* AgCu$_{4}$Sr (No. 160): MACE-MPA-0 (machine-learned potential) unit-cell volume (hexagonal axes, Z = 3) 317.6 Å³